DFT results

MoFe14Ge (space group Cmmm) was studied in r2SCAN, where its Mo 4d partial density of states at the Fermi level per eV per Mo atom equals 1.00, its Fe 3d partial density of states at the Fermi level per eV per Fe atom equals 0.54, its Ge 4s partial density of states at the Fermi level per eV per Ge atom equals 0.064 and its Ge 4p partial density of states at the Fermi level per eV per Ge atom equals 0.15.
Within r2SCAN, CuAgZnGa (space group P4mm) is found to have a Cu 3d partial density of states at the Fermi level per eV per Cu atom of 0.080, an Ag 4d partial density of states at the Fermi level per eV per Ag atom of 0.042, a Zn 3d partial density of states at the Fermi level per eV per Zn atom of 0.005, a Ga 4s partial density of states at the Fermi level per eV per Ga atom of 0.12 and a Ga 4p partial density of states at the Fermi level per eV per Ga atom of 0.26.
Within r2SCAN, Ti5As2S (space group Pbam) is found to have a Ti 3d partial density of states at the Fermi level per eV per Ti atom of 0.64, an As 4s partial density of states at the Fermi level per eV per As atom of 0.005, an As 4p partial density of states at the Fermi level per eV per As atom of 0.037 and a S 3p partial density of states at the Fermi level per eV per S atom of 0.063.
Within r2SCAN, Ba2MgAl2 (space group C2/m) is found to have a Ba 5d partial density of states at the Fermi level per eV per Ba atom of 0.76 and an Al 3p partial density of states at the Fermi level per eV per Al atom of 0.76.
Within r2SCAN+rVV10, Ba2BiTe4 (space group C2/m) is found to have a Ba 5d partial density of states at the Fermi level per eV per Ba atom of 0.061, a Bi 6s partial density of states at the Fermi level per eV per Bi atom of 0.11, a Bi 6p partial density of states at the Fermi level per eV per Bi atom of 0.13, a Te 5s partial density of states at the Fermi level per eV per Te atom of 0.011 and a Te 5p partial density of states at the Fermi level per eV per Te atom of 0.45.
Within r2SCAN, AgAl8 (space group I4/mmm) is found to have an Ag 4d partial density of states at the Fermi level per eV per Ag atom of 0.064 and an Al 3p partial density of states at the Fermi level per eV per Al atom of 0.23.
Within r2SCAN, V2W6Mo (space group P-3m1) is found to have a V 3d partial density of states at the Fermi level per eV per V atom of 0.53, a W 5d partial density of states at the Fermi level per eV per W atom of 0.26 and a Mo 4d partial density of states at the Fermi level per eV per Mo atom of 0.29.
VPd4Au (space group Pmmm) was studied in r2SCAN, where its V 3d partial density of states at the Fermi level per eV per V atom equals 1.39, its Pd 4d partial density of states at the Fermi level per eV per Pd atom equals 0.36 and its Au 5d partial density of states at the Fermi level per eV per Au atom equals 0.16.
Within r2SCAN+rVV10, La6SiSb2S3 (space group C2/m) is found to have a La 5d partial density of states at the Fermi level per eV per La atom of 0.53, a La 4f partial density of states at the Fermi level per eV per La atom of 0.083, a Si 3p partial density of states at the Fermi level per eV per Si atom of 0.15, a Sb 5s partial density of states at the Fermi level per eV per Sb atom of 0.001, a Sb 5p partial density of states at the Fermi level per eV per Sb atom of 0.10 and a S 3p partial density of states at the Fermi level per eV per S atom of 0.048.
Ba8Rh2Pt (space group C2/m) was studied in r2SCAN+rVV10, where its Ba 5d partial density of states at the Fermi level per eV per Ba atom equals 0.63, its Rh 4d partial density of states at the Fermi level per eV per Rh atom equals 0.15 and its Pt 5d partial density of states at the Fermi level per eV per Pt atom equals 0.095.
Ba2Au7Ga12 (space group P-3) was studied in r2SCAN, where its Ba 5d partial density of states at the Fermi level per eV per Ba atom equals 0.38, its Au 5d partial density of states at the Fermi level per eV per Au atom equals 0.095, its Ga 4s partial density of states at the Fermi level per eV per Ga atom equals 0.094 and its Ga 4p partial density of states at the Fermi level per eV per Ga atom equals 0.38.
Within r2SCAN, SrCo2B2 (space group I4/mmm) is found to have a Sr 4d partial density of states at the Fermi level per eV per Sr atom of 0.19, a Co 3d partial density of states at the Fermi level per eV per Co atom of 0.29 and a B 2p partial density of states at the Fermi level per eV per B atom of 0.13.
Ta2FeB2 (space group Cmmm) was studied in r2SCAN, where its Ta 5d partial density of states at the Fermi level per eV per Ta atom equals 0.22, its Fe 3d partial density of states at the Fermi level per eV per Fe atom equals 0.43 and its B 2p partial density of states at the Fermi level per eV per B atom equals 0.042.
Ti4Mn3Cu (space group P4/mmm) was studied in r2SCAN, where its Ti 3d partial density of states at the Fermi level per eV per Ti atom equals 0.73, its Mn 3d partial density of states at the Fermi level per eV per Mn atom equals 0.73 and its Cu 3d partial density of states at the Fermi level per eV per Cu atom equals 0.24.
Within r2SCAN, La12InGa5 (space group Immm) is found to have a La 5d partial density of states at the Fermi level per eV per La atom of 0.87, a La 4f partial density of states at the Fermi level per eV per La atom of 0.084, an In 5s partial density of states at the Fermi level per eV per In atom of 0.007, an In 5p partial density of states at the Fermi level per eV per In atom of 0.55, a Ga 4s partial density of states at the Fermi level per eV per Ga atom of 0.017 and a Ga 4p partial density of states at the Fermi level per eV per Ga atom of 0.43.
Within r2SCAN, VRh6Ir2 (space group C2/m) is found to have a V 3d partial density of states at the Fermi level per eV per V atom of 0.63, a Rh 4d partial density of states at the Fermi level per eV per Rh atom of 0.95 and an Ir 5d partial density of states at the Fermi level per eV per Ir atom of 0.80.
MoSi2-type Ti2Pd (space group I4/mmm) was studied in r2SCAN, where its Ti 3d partial density of states at the Fermi level per eV per Ti atom equals 0.61 and its Pd 4d partial density of states at the Fermi level per eV per Pd atom equals 0.20.
Within r2SCAN, W2CoRh (space group P4/mmm) is found to have a W 5d partial density of states at the Fermi level per eV per W atom of 0.47, a Co 3d partial density of states at the Fermi level per eV per Co atom of 0.31 and a Rh 4d partial density of states at the Fermi level per eV per Rh atom of 0.38.
Within r2SCAN, SrAg3Al3 (space group P21/m) is found to have a Sr 4d partial density of states at the Fermi level per eV per Sr atom of 0.52, an Ag 4d partial density of states at the Fermi level per eV per Ag atom of 0.040 and an Al 3p partial density of states at the Fermi level per eV per Al atom of 0.23.
Mg8Ni2Ir (space group C2/m) was studied in r2SCAN, where its Ni 3d partial density of states at the Fermi level per eV per Ni atom equals 0.44 and its Ir 5d partial density of states at the Fermi level per eV per Ir atom equals 0.46.
Zr3NbZn2 (space group Cmmm) was studied in r2SCAN, where its Zr 4d partial density of states at the Fermi level per eV per Zr atom equals 1.07, its Nb 4d partial density of states at the Fermi level per eV per Nb atom equals 1.56 and its Zn 3d partial density of states at the Fermi level per eV per Zn atom equals 0.019.
ordered Mg0.125Zn0.875 (space group Fm-3m) was studied in r2SCAN, where its Zn 3d partial density of states at the Fermi level per eV per Zn atom equals 0.008.
Within r2SCAN, Ca3Ir2Ga3 (space group Pnma) is found to have a Ca 3d partial density of states at the Fermi level per eV per Ca atom of 0.32, an Ir 5d partial density of states at the Fermi level per eV per Ir atom of 0.41, a Ga 4s partial density of states at the Fermi level per eV per Ga atom of 0.030 and a Ga 4p partial density of states at the Fermi level per eV per Ga atom of 0.46.
Within r2SCAN, MnSc3S6 (space group R3) is found to have a Mn 3d partial density of states at the Fermi level per eV per Mn atom of 1.08, a Sc 3d partial density of states at the Fermi level per eV per Sc atom of 0.16 and a S 3p partial density of states at the Fermi level per eV per S atom of 0.39.